Simulation summary

MS-B86bl run on rhombohedral Pd₃Pt₃Ti₂ in R-3m, #166, m/n superlattice, m = 2, n = 2 (remark: doubtful: it includes the strain energy of another functional's geometry) finished: enthalpy of formation = -0.8 eV/atom
r2SCAN run on FeNb3Se6 in P6322 finished: site magnetic moment (max.) = 3.24 μB, saturation magnetisation μ_0M_s = 0.00 T, magnitude of the spin polarization at the Fermi level = 0.00 %, E(lowest non-FM order) − E(FM) = -6 meV per magnetic atom
PBEsol run on monoclinic Au₂S₃Sn in Cc, #9 finished: calculated lowest direct bandgap = 0.561 eV
r2SCAN+rVV10 run on TiAl(101)/SnO₂(101) (rutile type) (remark: the interface didn't stay intact) finished: equilibrium interface separation d_eq = 0.79 Å
r2SCAN+rVV10 run on rhombohedral Ge₃Sc₂Se₂Te₄ in R3m, #160 finished: lowest optical phonon frequency at Γ (imaginary shown as negative) = 25.26 cm⁻¹
r2SCAN run on monoclinic C₂Ti₂V in C2/m, #12 (remark: without LO-TO splitting) finished: top zone-centre optical mode = 707 cm⁻¹
PBE0 run on sinoite (N₂OSi₂), Al_Si-Al_Si finished: binding energy E_b (Al_Si⁰ + Al_Si⁺¹ → (Al_Si-Al_Si)⁺¹, energy released on pairing) = 0.25 eV, binding energy E_b (Al_Si⁰ + Al_Si⁰ → (Al_Si-Al_Si)⁰, energy released on pairing) = 0.29 eV, binding energy E_b (Al_Si⁻¹ + Al_Si⁰ → (Al_Si-Al_Si)⁻¹, energy released on pairing) = 0.35 eV, binding energy E_b (Al_Si⁻¹ + Al_Si⁻¹ → (Al_Si-Al_Si)⁻², energy released on pairing) = -0.89 eV
r2SCAN run on MgPd6Te2 in P-62m finished: unscreened plasma energy of the conduction electrons = 3.61 eV, lowest of the three principal unscreened plasma energies = 3.37 eV, lowest plasmon energy = 18.20 eV, solar absorptance at zero transmittance = 42 %, visible light transmittance of a 10 nm film = 21 %, hyperbolic spectral bandwidth Δ(ħω) = 0.00 eV
r2SCAN run on orthorhombic GeNiTb in Pnma, #62 (remark: 4f levels left out) finished: calculated bandgap energy = 0.0 eV
r2SCAN run on tetragonal FeNi₉Ta₂ in P4/mmm, #123 finished: reflectance at 450 nm = 62 %, reflectance at 550 nm = 63 %, reflectance at 633 nm = 62 %, reflectance at 650 nm = 63 %
PBEsol run on tetragonal Cu₂MoTi₃ in P4/mmm, #123 finished: compression modulus = 152 GPa
HSE06 run on monoclinic Be₂Se₃TeZn₂ in Pm, #6, +2% (100) biaxial strain, out-of-plane dimension fixed finished: calculated lowest direct bandgap = 2.247 eV, energy difference ΔE with respect to the unstrained lattice = 7.905 meV/atom, ⟨σ_∥⟩ (tension positive) = 2.922 GPa
r2SCAN+U run on Bi2CoRuO8 in Cmmm finished: compression modulus = 158 GPa
r2SCAN run on orthorhombic InLa₂Rh in Pnma, #62 finished: La 5d PDOS at E_F (states/eV/La atom) = 0.95, La 4f PDOS at E_F (states/eV/La atom) = 0.10, Rh 4d PDOS at E_F (states/eV/Rh atom) = 0.25, In 5s PDOS at E_F (states/eV/In atom) = 0.027, In 5p PDOS at E_F (states/eV/In atom) = 0.60
r2SCAN run on Na4Ga3Si3O12Br in P-43n finished: single-axis rms displacement u_rms (Na, 0 K) = 0.068 Å, single-axis rms displacement u_rms (Ga, 0 K) = 0.039 Å, single-axis rms displacement u_rms (Si, 0 K) = 0.043 Å, single-axis rms displacement u_rms (O, 0 K) = 0.061 Å, single-axis rms displacement u_rms (Br, 0 K) = 0.058 Å
DD-r2SCANH run on SrO in P63/mmc, +2% biaxial strain in the (11-20) plane, other dimensions held finished: calculated bandgap energy = 5.4 eV [expt.: unstrained SrO (Fm-3m): band gap 5.8 eV]